First-principles data

r2SCAN+rVV10 gives K$_2$CuBr$_2$Cl (Cmcm) an energy above hull of 71 meV/atom, a cohesive energy of 3.18 eV/atom and a density of 3.06 g/cm³.